DFT results

In3PAs2 (Imm2) by PET-OMAD-S (machine-learned potential) => conventional cell volume (Z = 2) 327.1 Å³, volume per atom 27.26 Å³
CoGe2 (cobalt digermanide) (Cmce) by PBEsol => conventional cell volume 336.0 Å³, number of atoms in the cell 24, volume per atom 14.00 Å³
Au2RbCsSSe (Pm) by PET-MAD-S 1.6 (machine-learned potential) => conventional cell volume 221.7 Å³, number of formula units Z 1
In3GaSb4 (Pmm2) by PET-OMat-S+D3(BJ) (machine-learned potential) => conventional cell volume 267.0 Å³, number of formula units Z 1
Au2O3 (Fdd2) by PW91 => conventional cell volume (Z = 8) 552.2 Å³
Mg2SeTe (P3m1) by r2SCAN => conventional cell volume 119.2 Å³, number of formula units Z 1
InTa3C (Pm-3m) by r2SCAN => conventional cell volume 81.13 Å³, number of formula units Z 1, volume per atom 16.23 Å³
VNb2 (I4/mmm) by BEEF-vdW => conventional cell volume 100.0 Å³, number of atoms in the cell 6